Computed values

La1 Ni4 Sc1 (No. 216) was studied in PET-OMat-S (machine-learned potential), where its unit-cell volume equals 364.0 Å³ and its number of atoms in the cell equals 24.